{"compound": "Cs2NiO2", "space_group": "I4/mmm", "system": "start: r²SCAN", "method": "G0W0 from r2SCAN", "G₀W₀(r²SCAN) bandgap [eV]": 4.05, "minimum spin-conserving direct band gap (r2SCAN+G0W0) [eV]": 4.05, "splitting between majority- and minority-spin conduction band minima in r²SCAN-based G0W0 [eV]": 0.00, "valence band edge spin splitting (G0W0 on r2SCAN) [eV]": 0.00}